Simulation summary

CdPbS₂ in P4̄m2, at the lattice parameters of CdHgS₂; DFT-PBEsol; mean electron mass 0.44 m_e
ClF₂Fe in Cc; a study of an altermagnet's splitting in HSE06 (with r2SCAN+U's k-mesh correction); mean altermagnetic splitting in HSE06 0.026 eV
Cl₄Cu₃ in I4̄2m; DFT-r2SCAN; density 3.74 g/cm³; energy above competing phases -39 meV/atom; cohesive energy 3.10 eV/atom; states at Fermi level 0.82 per eV per atom
Al₄AsP₃ in P4̄3m; PET-OMAD-S (machine-learned potential); bulk modulus 78 GPa
SrLaAsTe in P4/nmm; r2SCAN+rVV10; calculated least direct gap 0.50 eV
Cl₂NbO in C2; vdW-DF2; net moment 0.0 μB/atom
HfRaS₃ in P6₃/mmc; r2SCAN+rVV10; density 6.44 g/cm³; energy above competing phases 37 meV/atom; cohesive energy 5.62 eV/atom
sphalerite-type CdSe; AM05; calculated band gap 0.5 eV; vs experiment: band gap = 1.7 eV (zincblende, 300 K)
MgV2O4 in I41/amd; DFT-r2SCAN; net moment 0.0 μB/atom
KMn₂P₂ in I4/mmm; DFT-r2SCAN; density 3.35 g/cm³; cohesive energy 3.49 eV/atom; states at Fermi level 0.334 per eV per atom
AlB2-type NbB2 in P6/mmm; DFT-r2SCAN; resistivity at 300 K of a square wire 8 nm wide in r2SCAN 17.3 μΩ cm
As₄Cu₂Ge₂Si in I4̄m2; a learned potential, quasi-harmonic to first order, on a structure that the potential relaxed and DFT didn't; mean linear thermal expansion at 300 K by a learned potential 4.8 10⁻⁶/K; mean linear thermal expansion from 300 to 1000 K by a learned potential 5.4 10⁻⁶/K; mean Grüneisen parameter at 300 K by a learned potential 0.61; thermal pressure coefficient at 300 K by a learned potential 1.11 MPa/K; thermal expansion along a at 300 K by a learned potential 4.1 10⁻⁶/K; thermal expansion along b at 300 K by a learned potential 4.1 10⁻⁶/K